First-principles data

r²SCAN run on orthorhombic Zn2NF [Pna21] finished: formation energy = -1.01 eV/atom
r2SCAN+rVV10 run on orthorhombic Ca2InN [Cmcm] finished: formation energy = -0.87 eV/atom
r²SCAN run on orthorhombic CaTi2SnO6 [Cmc21] finished: formation energy = -2.92 eV/atom
LDA run on orthorhombic AgHS [Aem2] (remark: doubtful: it includes the strain energy of another functional's geometry) finished: formation energy = -0.15 eV/atom